DFT results

With SevenNet-0 (machine-learned potential), we obtain for NbAl (Fd-3m) a frequency of the lowest Γ-point optical mode (negative values denote imaginary frequencies) of 115.9 cm-1. Calculations on a substitutional Co impurity at the Fe site (CoFe) in Fe2TlSe2 (I4/mmm) (1 in 10) with MACE-MPA-0 (machine-learned potential) yield an energy of substitution of -0.07 eV.